First-principles data

Calculations on LuCuTe2 (P2/m) with r²SCAN+rVV10 yield a volume of the conventional unit cell of 212.7 Å³ and a number of atoms in the cell of 8.
With HSE06, we obtain for BaCaSeTe (Cm) a unit-cell volume of 1103 Å³, a number of formula units Z of 8 and a volume per atom of 34.48 Å³.
Calculations on Ti3VPt4Si4 (P-43m) with r²SCAN yield a unit-cell volume (Z = 1) of 200.4 Å³.
Calculations on SiO2 (P212121) with PET-OMAD-S (machine-learned potential) yield a unit cell volume of 357.2 Å³ and a number of atoms in the cell of 24.